SrLa2IrO6 (P21/c), (010) surface, ending in O over O and LaO; r2SCAN; moment within spheres of topmost atoms (Ir) 0.46 μB
NiK$_{2}$O$_{2}$(101) slab (I4/mmm), K-terminated, with O beneath; r²SCAN+U; moment within spheres of topmost atoms (Ni) 1.37 μB
Fe2O(SO4)2 (C2/m), (10-1) surface, ending in O over FeO2; r²SCAN+U; moment within spheres of topmost atoms (Fe) 3.71 μB
WZnF$_{6}$(01$\bar{1}$2) slab (R$\bar{3}$), terminated by half a layer of F, with 2 F and ZnW beneath; r²SCAN+U; moment within spheres of topmost atoms (W) 0.85 μB